r2SCAN meta-GGA run on Al(N3)3 (Pm-3m) finished: average volume per atom = 23.9 Å³/atom
r2SCAN+rVV10 run on Cs3RbPu2Br9 (C2/m) finished: average volume per atom = 41.4 Å³/atom